Computed values

r²SCAN gives hexagonal Mn3Ge (P63/mmc) (-1.2% biaxial strain in the (11-20) plane) a lattice strain perpendicular to the (11-20) planes of 0.423 %.